Simulation summary

crystal  symmetry  theory  remark  result
Ni5SiAs  P4/mmm  OFR2  -  density of electronic states g(E) within roughly 0.4 eV on either side of the Fermi level 0.536 states/eV per atom
SrN3F  P21/m  HSE06  doubtful  reciprocal of the direction-averaged inverse hole effective mass 2.167 m₀